Simulation summary

Co6YbGe6 [P6/mmm, #191] / DFT-r2SCAN / states at the Fermi level: 0.50 per eV per atom
PtYCa [Pnma, #62] / DFT-r2SCAN / states at the Fermi level: 0.84 per eV per atom
TiNb2In [P4/mmm] / DFT-r2SCAN / states at the Fermi level: 1.06 per eV per atom
MgBi3Ba4O12 [Im-3m, #229] / DFT-r2SCAN / states at the Fermi level: 0.084 per eV per atom
Nb3BP [Cmcm, #63] / DFT-r2SCAN / states at the Fermi level: 0.46 per eV per atom
GaRhNi2 [I-4m2, #119] / DFT-r2SCAN / states at the Fermi level: 0.62 per eV per atom
In7Pt2Sr [I4/mmm, #139] / DFT-r2SCAN / states at the Fermi level: 0.48 per eV per atom
ZnPtSr3 [P21/m, #11] / DFT-r2SCAN / states at the Fermi level: 0.83 per eV per atom
Al2Ag10Ca [Fmmm, #69] / DFT-r2SCAN / states at the Fermi level: 0.28 per eV per atom
Sn2Pd5 [Cccm, #66] / DFT-r2SCAN / states at the Fermi level: 0.37 per eV per atom
Sn4Zn3PtBa2 [P-4m2, #115] / DFT-r2SCAN / states at the Fermi level: 0.40 per eV per atom
HfFeSr2O6 [P4/mmm, #123] / r2SCAN+U / states at the Fermi level: 0.065 per eV per atom
Ir3RuZr2Si4 [P-4m2, #115] / DFT-r2SCAN / states at the Fermi level: 0.40 per eV per atom
InCu2Ca [Pnma, #62] / DFT-r2SCAN / states at the Fermi level: 0.30 per eV per atom
MnPb2KBr8 [P2/m, #10] / r2SCAN+U+rVV10 / states at the Fermi level: 0.32 per eV per atom
Ba4NbAs4 [P42/nmc] / r2SCAN+rVV10 / states at the Fermi level: 0.39 per eV per atom